DFT results

r2SCAN predicts that TiVAl2 in I4/mmm has a colour CIELAB (L*) of 78, a colour CIELAB (a*) of 0.00, a colour CIELAB (b*) of -1 and a colour CIELAB (C*) of 1.